Cu2ZnGeTe2Se2 (C2, monoclinic) / r2SCAN+rVV10 / unit cell volume (16 atoms) 384.8 Å³
Cd3Ag (Cmmm) / HSE12s / unit cell volume 164.5 Å³ / number of atoms in the cell 8 / volume per atom 20.57 Å³
GaAlTe2Se (Cmc21, orthorhombic) / DFT (LDA) / unit cell volume (20 atoms) 511.2 Å³
Ti3NbAl4 (Pm, monoclinic) / r2SCAN+rVV10 / unit cell volume (Z = 1) 129.0 Å³